First-principles data

Cd3Zn2Se2Te3 [R3m] by DFT (PBEsol) → lowest optical phonon at the zone centre (negative if imaginary) 23.70 cm⁻¹